[r²SCAN+rVV10 with independent particles and HSE06's gap] As2Rb2Ti (space group Ibam), gap: HSE06, wavelength: 589, thickness: 500: ε∞ (IPA) = 7.79
[TPSS] 3C-carborundum (space group F-43m): calculated min. direct gap = 4.625 eV; vs measured: smallest direct gap 6.0 eV (3C, 298 K)